Calculated properties

| formula | symmetry | functional | result |
|---|---|---|---|
| Rb2SmTmO4 (rubidium samarium thulium oxide) | P2/m, monoclinic | r2SCAN meta-GGA | density of states effective mass for electrons 0.62 m₀; effective density of states for electrons at room temperature 1.2e+19 per cm³; energy difference between the first and second conduction bands 0.22 eV; hole effective mass 2.4 m₀; hole density-of-states effective mass 5.9 m₀; valence-band effective DOS at room temperature 3.6e+20 per cm³ |
| Br9CsRb2Sb2 | P-3m1, trigonal | r2SCAN+rVV10 | density of states effective mass for electrons 1.2 m₀; effective density of states for electrons at room temperature 3.1e+19 per cm³; energy difference between the first and second conduction bands 0.18 eV; hole effective mass 0.80 m₀; hole density-of-states effective mass 1.6 m₀; valence-band effective DOS at room temperature 4.9e+19 per cm³ |
| CsCuS4 | P-1 | r2SCAN+rVV10 | density of states effective mass for electrons 1.2 m₀; effective density of states for electrons at room temperature 3.4e+19 per cm³; energy difference between the first and second conduction bands 0.09 eV; hole effective mass 2.5 m₀; hole density-of-states effective mass 4.7 m₀; valence-band effective DOS at room temperature 2.5e+20 per cm³ |
| Ba3Er2F2O5 | I4/mmm, tetragonal | r2SCAN meta-GGA | density of states effective mass for electrons 0.54 m₀; effective density of states for electrons at room temperature 9.8e+18 per cm³; energy difference between the first and second conduction bands 0.10 eV; hole effective mass 1.3 m₀; hole density-of-states effective mass 4.5 m₀; valence-band effective DOS at room temperature 2.4e+20 per cm³ |
| BaLaN7Si4 | P6_3mc, hexagonal | r2SCAN meta-GGA | density of states effective mass for electrons 0.45 m₀; effective density of states for electrons at room temperature 7.6e+18 per cm³; energy difference between the first and second conduction bands 0.53 eV; hole effective mass 2.1 m₀; hole density-of-states effective mass 5.0 m₀; valence-band effective DOS at room temperature 2.8e+20 per cm³ |
| CaCrMgNaO12Si4 | C2, monoclinic | r2SCAN+U | density of states effective mass for electrons 4.0 m₀; effective density of states for electrons at room temperature 2e+20 per cm³; energy separation to the next conduction band of the same spin 0.23 eV; energy offset to the CBM of the other spin channel 1.12 eV; hole effective mass 17 m₀; hole density-of-states effective mass 11 m₀ |
| Ca4S2Sb | Cmcm, orthorhombic | r2SCAN+rVV10 | density of states effective mass for electrons 0.47 m₀; effective density of states for electrons at room temperature 8.1e+18 per cm³; energy separation to the next conduction band of the same spin 0.17 eV; hole effective mass 2.9 m₀; hole density-of-states effective mass 4.2 m₀; valence-band effective DOS at room temperature 2.2e+20 per cm³ |
| BrNa6O5P | F-43m, cubic | r2SCAN meta-GGA | density of states effective mass for electrons 0.44 m₀; effective density of states for electrons at room temperature 7.4e+18 per cm³; energy difference between the first and second conduction bands 2.88 eV; hole density-of-states effective mass 50 m₀; valence-band effective DOS at room temperature 8.9e+21 per cm³; energy spacing of the two uppermost valence bands 0.00 eV |
| Pr2O3 | Ia-3 | r2SCAN meta-GGA | density of states effective mass for electrons 0.56 m₀; effective density of states for electrons at room temperature 1e+19 per cm³; energy difference between the first and second conduction bands 0.42 eV; hole effective mass 7.3 m₀; hole density-of-states effective mass 16 m₀; valence-band effective DOS at room temperature 1.6e+21 per cm³ |
| CrNbO4 (chromium niobium oxide) | I4_1md, tetragonal | r2SCAN+U | density of states effective mass for electrons 4.5 m₀; effective density of states for electrons at room temperature 2.4e+20 per cm³; energy separation to the next conduction band of the same spin 0.02 eV; hole effective mass 6.7 m₀; hole density-of-states effective mass 7.2 m₀; valence-band effective DOS at room temperature 4.8e+20 per cm³ |
| CaCo2O4 (calcium cobalt oxide) | I4_1/a, tetragonal | r2SCAN+U | density of states effective mass for electrons 4.6 m₀; effective density of states for electrons at room temperature 2.5e+20 per cm³; energy separation to the next conduction band of the same spin 0.24 eV; hole effective mass 5.4 m₀; hole density-of-states effective mass 12 m₀; valence-band effective DOS at room temperature 1e+21 per cm³ |
| C4HN7O3 | P21/c | r2SCAN+rVV10 | density of states effective mass for electrons 5.2 m₀; effective density of states for electrons at room temperature 3e+20 per cm³; energy difference between the first and second conduction bands 0.00 eV; hole effective mass 7.8 m₀; hole density-of-states effective mass 12 m₀; valence-band effective DOS at room temperature 9.9e+20 per cm³ |
| Sr2PbSe3 (strontium lead selenide) | Immm, orthorhombic | r2SCAN+rVV10 | density of states effective mass for electrons 0.98 m₀; effective density of states for electrons at room temperature 2.4e+19 per cm³; energy difference between the first and second conduction bands 0.97 eV; hole effective mass 0.47 m₀; hole density-of-states effective mass 2.4 m₀; valence-band effective DOS at room temperature 9.4e+19 per cm³ |
| Ag2CdO4 (silver cadmium oxide) | I4_1/a, tetragonal | r2SCAN meta-GGA | density of states effective mass for electrons 3.0 m₀; effective density of states for electrons at room temperature 1.3e+20 per cm³; energy difference between the first and second conduction bands 0.75 eV; hole effective mass 5.0 m₀; hole density-of-states effective mass 15 m₀; valence-band effective DOS at room temperature 1.4e+21 per cm³ |
| C7H5N | Pc, monoclinic | r2SCAN+rVV10 | density of states effective mass for electrons 2.4 m₀; effective density of states for electrons at room temperature 9.5e+19 per cm³; energy difference between the first and second conduction bands 0.10 eV; hole effective mass 13 m₀; hole density-of-states effective mass 14 m₀; valence-band effective DOS at room temperature 1.3e+21 per cm³ |
| Rb3UPu2Se6 (rubidium uranium plutonium selenide) | C2/m, monoclinic | r2SCAN+rVV10 | density of states effective mass for electrons 6.9 m₀; effective density of states for electrons at room temperature 4.5e+20 per cm³; energy separation to the next conduction band of the same spin 0.04 eV; energy offset to the CBM of the other spin channel 0.90 eV; hole effective mass 4.9 m₀; hole density-of-states effective mass 7.8 m₀ |
| GdGe3H2K3O10 | Pnma, orthorhombic | r2SCAN meta-GGA | density of states effective mass for electrons 0.33 m₀; effective density of states for electrons at room temperature 4.9e+18 per cm³; energy separation to the next conduction band of the same spin 0.68 eV; energy offset to the CBM of the other spin channel 0.05 eV; hole effective mass 2.9 m₀; hole density-of-states effective mass 4.9 m₀ |
| Na2Ca3Ta2O9 | R32 | r2SCAN meta-GGA | density of states effective mass for electrons 0.83 m₀; effective density of states for electrons at room temperature 1.9e+19 per cm³; energy difference between the first and second conduction bands 0.98 eV; hole effective mass 4.0 m₀; hole density-of-states effective mass 8.4 m₀; valence-band effective DOS at room temperature 6.1e+20 per cm³ |
| C12H12AgCuN3O7 | P-1 | r2SCAN+rVV10 | density of states effective mass for electrons 13 m₀; effective density of states for electrons at room temperature 1.2e+21 per cm³; energy separation to the next conduction band of the same spin 0.00 eV; energy offset to the CBM of the other spin channel 1.07 eV; hole effective mass 16 m₀; hole density-of-states effective mass 5.5 m₀ |
| C20H20N4 | P-1 | r2SCAN+rVV10 | density of states effective mass for electrons 6.7 m₀; effective density of states for electrons at room temperature 4.3e+20 per cm³; energy difference between the first and second conduction bands 0.20 eV; hole effective mass 22 m₀; hole density-of-states effective mass 13 m₀; valence-band effective DOS at room temperature 1.1e+21 per cm³ |
| CsAg2CrCl8 | P-1 | r2SCAN+U+rVV10 | density of states effective mass for electrons 12 m₀; effective density of states for electrons at room temperature 1.1e+21 per cm³; energy separation to the next conduction band of the same spin 0.11 eV; hole effective mass 4.9 m₀; hole density-of-states effective mass 7.9 m₀; valence-band effective DOS at room temperature 5.6e+20 per cm³ |
| CsAgHfCl6 (cesium silver hafnium chloride) | P-31c, trigonal | r2SCAN+rVV10 | density of states effective mass for electrons 4.6 m₀; effective density of states for electrons at room temperature 2.5e+20 per cm³; energy difference between the first and second conduction bands 0.00 eV; hole effective mass 21 m₀; hole density-of-states effective mass 18 m₀; valence-band effective DOS at room temperature 1.9e+21 per cm³ |
| C3H5N7O5 | P2_1, monoclinic | r2SCAN+rVV10 | density of states effective mass for electrons 11 m₀; effective density of states for electrons at room temperature 8.6e+20 per cm³; energy difference between the first and second conduction bands 0.00 eV; hole effective mass 44 m₀; hole density-of-states effective mass 28 m₀; valence-band effective DOS at room temperature 3.7e+21 per cm³ |
| CsPbCl5 (cesium lead chloride) | Immm, orthorhombic | r2SCAN+rVV10 | density of states effective mass for electrons 1.4 m₀; effective density of states for electrons at room temperature 4.3e+19 per cm³; hole effective mass 4.3 m₀; hole density-of-states effective mass 7.0 m₀; valence-band effective DOS at room temperature 4.6e+20 per cm³; energy spacing of the two uppermost valence bands 0.08 eV |
| HO7P2V | P2_1, monoclinic | r2SCAN+U | density of states effective mass for electrons 10 m₀; effective density of states for electrons at room temperature 8.2e+20 per cm³; energy separation to the next conduction band of the same spin 0.00 eV; energy offset to the CBM of the other spin channel 1.27 eV; hole effective mass 6.3 m₀; hole density-of-states effective mass 4.6 m₀ |
| CaZrWO6 (calcium zirconium tungsten oxide) | P-31c, trigonal | r2SCAN meta-GGA | density of states effective mass for electrons 3.5 m₀; effective density of states for electrons at room temperature 1.7e+20 per cm³; energy difference between the first and second conduction bands 0.02 eV; hole effective mass 5.0 m₀; hole density-of-states effective mass 11 m₀; valence-band effective DOS at room temperature 9e+20 per cm³ |
| ScPuO5 (scandium plutonium oxide) | C2/c, monoclinic | r2SCAN meta-GGA | density of states effective mass for electrons 3.7 m₀; effective density of states for electrons at room temperature 1.7e+20 per cm³; energy separation to the next conduction band of the same spin 0.03 eV; hole effective mass 2.6 m₀; hole density-of-states effective mass 7.1 m₀; valence-band effective DOS at room temperature 4.8e+20 per cm³ |
| Ca3Co2O14Si4 | C2/c, monoclinic | r2SCAN+U | density of states effective mass for electrons 6.8 m₀; effective density of states for electrons at room temperature 4.4e+20 per cm³; energy separation to the next conduction band of the same spin 0.18 eV; energy offset to the CBM of the other spin channel 0.14 eV; hole effective mass 6.5 m₀; hole density-of-states effective mass 6.2 m₀ |
| Ce2AcNpO8 (cerium actinium neptunium oxide) | Pmmm, orthorhombic | r2SCAN meta-GGA | density of states effective mass for electrons 5.0 m₀; effective density of states for electrons at room temperature 2.8e+20 per cm³; energy separation to the next conduction band of the same spin 0.00 eV; hole effective mass 31 m₀; hole density-of-states effective mass 16 m₀; valence-band effective DOS at room temperature 1.6e+21 per cm³ |